Computed values

When orthorhombic SrMg2Pt (Cmcm, No. 63) is calculated with PBEsol + SOC, the energy below which phonons contribute half of the electrical resistivity at 77 K is 9.3 meV. We ran r2SCAN on TiTa5Ir2 (P-4m2) and found that its energy below which phonons contribute half of the electrical resistivity at 77 K is 16 meV. When hexagonal hafnium(III) iodide (P63/mcm, No. 193) is calculated with PBEsol + SOC, the energy below which phonons contribute half of the electrical resistivity at 77 K is 6.8 meV. We ran r2SCAN on B2 YMg (Pm-3m, No. 221) and found that its energy below which phonons contribute half of the electrical resistivity at 77 K is 11 meV. We ran r2SCAN on hexagonal Mg4RuIrGe2 (P-6m2, No. 187) and found that its energy below which phonons contribute half of the electrical resistivity at 77 K is 8.8 meV. We ran PBEsol + SOC on orthorhombic MgRhIr2 (Imm2, No. 44) and found that its energy below which phonons contribute half of the electrical resistivity at 77 K is 16 meV. When Ca2Cu2Ga (Immm) is calculated with r2SCAN, the energy below which phonons contribute half of the electrical resistivity at 77 K is 12 meV. We ran r2SCAN on orthorhombic TiGeSi (Cmcm, No. 63) and found that its energy below which phonons contribute half of the electrical resistivity at 77 K is 20 meV.